Computed values

crystal	method	unit cell volume (4 atoms) [Å³]
white tin (tin)	PW91	115.6